At the DFT (LDA) level, Y6InBiO2 (Fm-3m) shows a unit cell volume of 820.0 Å³ and a number of formula units Z of 4.

At the r2SCAN+rVV10 level, MnRhAs (P-62m) shows a cell volume V (9 atoms) of 133.5 Å³.

At the DFT-PBEsol level, trigonal Hf3ZrN2Te2 (P3m1) shows a volume of the conventional unit cell of 134.1 Å³ and a number of formula units Z of 1.

According to DFT-PBEsol, Ca3MgB16 (Pm) has a cell volume V of 189.6 Å³ and a number of formula units Z of 1.